Calculated properties

| formula | space group | method | result |
|---|---|---|---|
| Ba6Bi2ON | Fm-3m | r2SCAN+rVV10 | electrons per atom (filled shells, O 2p) 5.3; band centre from the Fermi level (filled shells, O 2p) -4.14 eV; electrons per atom (filled shells, N 2p) 4.8; band centre from the Fermi level (filled shells, N 2p) -2.14 eV |
| rhombohedral Bi2O3 (bismuth oxide) | R-3c | r2SCAN | electrons per atom (filled shells, Bi 6s) 1.7; band centre from the valence band top (filled shells, Bi 6s) -8.79 eV; electrons per atom (filled shells, Bi 6p) 1.4; band centre from the valence band top (filled shells, Bi 6p) -3.84 eV; electrons per atom (filled shells, O 2p) 5.0; band centre from the valence band top (filled shells, O 2p) -2.76 eV |
| cubic ZrSc3N3 | I-43m | r2SCAN | electrons per atom (filled shells, Sc 3d) 1.6; band centre from the Fermi level (filled shells, Sc 3d) -3.11 eV; electrons per atom (filled shells, Zr 4d) 2.6; band centre from the Fermi level (filled shells, Zr 4d) -2.74 eV; electrons per atom (filled shells, N 2p) 4.2; band centre from the Fermi level (filled shells, N 2p) -4.32 eV |
| LaCu2Ga2 | I4/mmm | r2SCAN | electrons per atom (filled shells, La 5d) 2.2; band centre from the Fermi level (filled shells, La 5d) -2.20 eV; electrons per atom (filled shells, La 4f) 0.1; band centre from the Fermi level (filled shells, La 4f) -1.76 eV; electrons per atom (filled shells, Cu 3d) 9.7; band centre from the Fermi level (filled shells, Cu 3d) -3.10 eV |
| tetragonal BiNi2Sc5 | I4/mcm | r2SCAN | electrons per atom (filled shells, Sc 3d) 1.9; band centre from the Fermi level (filled shells, Sc 3d) -1.56 eV; electrons per atom (filled shells, Ni 3d) 8.8; band centre from the Fermi level (filled shells, Ni 3d) -2.13 eV; electrons per atom (filled shells, Bi 6s) 1.7; band centre from the Fermi level (filled shells, Bi 6s) -11.60 eV |
| monoclinic MnBiRbTe3 | P21/m | r2SCAN+rVV10 | electrons per atom (filled shells, Rb 4p) 6.0; band centre from the valence band top (filled shells, Rb 4p) -11.03 eV; electrons per atom (filled shells, Bi 6s) 2.0; band centre from the valence band top (filled shells, Bi 6s) -10.29 eV; electrons per atom (filled shells, Bi 6p) 2.5; electrons per atom (filled shells, Mn 3d) 5.4 |
| hexagonal CoCe2Si3 | P6/mmm | r2SCAN | electrons per atom (filled shells, Si 3p) 2.8; band centre from the Fermi level (filled shells, Si 3p) -3.05 eV |
| triclinic C10H8N14O10 | P-1 | r2SCAN+rVV10 | electrons per atom (filled shells, N 2p) 2.8; band centre from the valence band top (filled shells, N 2p) -5.45 eV |
| Li5InCl8 | F-43m | r2SCAN | electrons per atom (filled shells, In 5s) 0.8; band centre from the valence band top (filled shells, In 5s) -6.48 eV; electrons per atom (filled shells, In 5p) 1.3; electrons per atom (filled shells, Cl 3p) 5.6; band centre from the valence band top (filled shells, Cl 3p) -1.32 eV |
| monoclinic PdCoLa3 | P21/c | r2SCAN | electrons per atom (filled shells, La 5d) 2.3; band centre from the Fermi level (filled shells, La 5d) -1.74 eV; electrons per atom (filled shells, La 4f) 0.2; band centre from the Fermi level (filled shells, La 4f) -1.55 eV; electrons per atom (filled shells, Co 3d) 7.9; band centre from the Fermi level (filled shells, Co 3d) -1.63 eV |
| monoclinic Zn3Mn4Nb2C3 | C2/c | r2SCAN | electrons per atom (filled shells, Nb 4d) 4.3; band centre from the Fermi level (filled shells, Nb 4d) -2.92 eV; electrons per atom (filled shells, Mn 3d) 5.7; band centre from the Fermi level (filled shells, Mn 3d) -2.79 eV; electrons per atom (filled shells, Zn 3d) 9.9; band centre from the Fermi level (filled shells, Zn 3d) -7.35 eV |
| rhombohedral Ga3AgFr2F12 | R-3m | r2SCAN | electrons per atom (filled shells, Ag 4d) 10; band centre from the valence band top (filled shells, Ag 4d) -0.53 eV; electrons per atom (filled shells, Ga 4s) 0.4; band centre from the valence band top (filled shells, Ga 4s) -7.81 eV; electrons per atom (filled shells, Ga 4p) 0.6; band centre from the valence band top (filled shells, Ga 4p) -5.77 eV |
| hexagonal Zn3Au2Sr | P6/mmm | r2SCAN | electrons per atom (filled shells, Au 5d) 9.8; band centre from the Fermi level (filled shells, Au 5d) -4.98 eV; electrons per atom (filled shells, Zn 3d) 10; band centre from the Fermi level (filled shells, Zn 3d) -7.65 eV |
| Ti6PdBi2 | P-62m | r2SCAN | electrons per atom (filled shells, Ti 3d) 2.9; band centre from the Fermi level (filled shells, Ti 3d) -1.46 eV; electrons per atom (filled shells, Pd 4d) 9.0; band centre from the Fermi level (filled shells, Pd 4d) -4.47 eV; electrons per atom (filled shells, Bi 6s) 1.6; band centre from the Fermi level (filled shells, Bi 6s) -12.05 eV |
| orthorhombic Sn4Pt4Y3 | Immm | r2SCAN | electrons per atom (filled shells, Sn 5p) 2.9; band centre from the Fermi level (filled shells, Sn 5p) -3.41 eV |
| monoclinic Pb2CuAs2O8 | C2/m | r2SCAN+U | electrons per atom (filled shells, As 4s) 0.5; band centre from the valence band top (filled shells, As 4s) -8.55 eV; electrons per atom (filled shells, As 4p) 1.2; band centre from the valence band top (filled shells, As 4p) -4.82 eV; electrons per atom (filled shells, O 2p) 5.0; band centre from the valence band top (filled shells, O 2p) -2.64 eV |
| La5Sc4Si4 | I4/m | r2SCAN | electrons per atom (filled shells, La 5d) 2.2; band centre from the Fermi level (filled shells, La 5d) -1.47 eV; electrons per atom (filled shells, La 4f) 0.1; band centre from the Fermi level (filled shells, La 4f) -1.11 eV; electrons per atom (filled shells, Sc 3d) 1.7; band centre from the Fermi level (filled shells, Sc 3d) -1.17 eV |
| monoclinic K2RbGeSe3 | C2/m | r2SCAN+rVV10 | electrons per atom (filled shells, Rb 4p) 6.0; band centre from the valence band top (filled shells, Rb 4p) -10.57 eV; electrons per atom (filled shells, K 3p) 6.0; band centre from the valence band top (filled shells, K 3p) -13.49 eV; electrons per atom (filled shells, Ge 4s) 1.3; band centre from the valence band top (filled shells, Ge 4s) -8.71 eV |
| rhombohedral BiSrBa2O6 | R-3 | r2SCAN | electrons per atom (filled shells, O 2p) 5.1; band centre from the Fermi level (filled shells, O 2p) -1.19 eV |
| monoclinic InIr2Ti6 | C2/m | r2SCAN | electrons per atom (filled shells, In 5p) 2.7; band centre from the Fermi level (filled shells, In 5p) -2.95 eV |
| orthorhombic AuPt2Ba5 | Cmcm | r2SCAN | electrons per atom (filled shells, Ba 5p) 6.0; band centre from the Fermi level (filled shells, Ba 5p) -14.24 eV; electrons per atom (filled shells, Pt 5d) 9.5; band centre from the Fermi level (filled shells, Pt 5d) -2.89 eV; electrons per atom (filled shells, Au 5d) 9.9; band centre from the Fermi level (filled shells, Au 5d) -4.81 eV |
| triclinic PbHg2O6S | P-1 | r2SCAN | electrons per atom (filled shells, S 3p) 1.2; band centre from the valence band top (filled shells, S 3p) -6.33 eV; electrons per atom (filled shells, O 2p) 4.9; band centre from the valence band top (filled shells, O 2p) -2.91 eV |
| tetragonal FeMnCaGe2 | I-4m2 | r2SCAN | electrons per atom (filled shells, Ge 4p) 3.6; band centre from the Fermi level (filled shells, Ge 4p) -2.96 eV |
| tetragonal AlZnIr2Fe2Hf2 | P-4m2 | r2SCAN | electrons per atom (filled shells, Zn 3d) 9.9; band centre from the Fermi level (filled shells, Zn 3d) -7.19 eV; electrons per atom (filled shells, Al 3p) 2.5; band centre from the Fermi level (filled shells, Al 3p) -3.67 eV |
| trigonal Nb3Te2Se4 | P3m1 | r2SCAN+rVV10 | electrons per atom (filled shells, Nb 4d) 4.1; band centre from the Fermi level (filled shells, Nb 4d) -2.68 eV; electrons per atom (filled shells, Te 5s) 1.8; band centre from the Fermi level (filled shells, Te 5s) -11.00 eV; electrons per atom (filled shells, Te 5p) 4.1; band centre from the Fermi level (filled shells, Te 5p) -2.67 eV |
| orthorhombic GaIrNb14 | Cmmm | r2SCAN | electrons per atom (filled shells, Ga 4p) 2.4; band centre from the Fermi level (filled shells, Ga 4p) -2.89 eV |
| tetragonal SnAuPt6 | P4/mmm | r2SCAN | electrons per atom (filled shells, Sn 5p) 2.5; band centre from the Fermi level (filled shells, Sn 5p) -5.30 eV |
| tetragonal IrMg2BaGe | P4/mmm | r2SCAN | electrons per atom (filled shells, Ba 5p) 6.0; band centre from the Fermi level (filled shells, Ba 5p) -14.33 eV; electrons per atom (filled shells, Ir 5d) 8.5; band centre from the Fermi level (filled shells, Ir 5d) -3.31 eV; electrons per atom (filled shells, Ge 4s) 1.6; band centre from the Fermi level (filled shells, Ge 4s) -9.12 eV |
| tetragonal GaBi (gallium bismuthide) | P4/nmm | r2SCAN+rVV10 | electrons per atom (filled shells, Ga 4s) 1.4; band centre from the Fermi level (filled shells, Ga 4s) -5.49 eV; electrons per atom (filled shells, Ga 4p) 1.8; electrons per atom (filled shells, Bi 6s) 1.8; band centre from the Fermi level (filled shells, Bi 6s) -10.63 eV; electrons per atom (filled shells, Bi 6p) 3.0 |
| cubic PdRhHfSc | F-43m | r2SCAN | electrons per atom (filled shells, Pd 4d) 9.2; band centre from the Fermi level (filled shells, Pd 4d) -4.07 eV |
| KNiAsCl6 | P312 | r2SCAN+U+rVV10 | electrons per atom (filled shells, K 3p) 6.0; band centre from the valence band top (filled shells, K 3p) -11.90 eV; electrons per atom (filled shells, Ni 3d) 8.3; band centre from the valence band top (filled shells, Ni 3d) -3.43 eV; electrons per atom (filled shells, As 4s) 2.0; band centre from the valence band top (filled shells, As 4s) -8.94 eV |
| orthorhombic PtCo4 | Imma | r2SCAN | electrons per atom (filled shells, Co 3d) 7.7; band centre from the Fermi level (filled shells, Co 3d) -2.93 eV; electrons per atom (filled shells, Pt 5d) 9.1; band centre from the Fermi level (filled shells, Pt 5d) -4.06 eV |